Cd5ZnO6 (C2/m, monoclinic), nitrogen at an interstitial site (N_i) | DFT-r2SCAN | V(host + one N atom) − V(host) 14.2 Å³ | net cell magnetic moment change ΔM for one added N atom 1.08 μB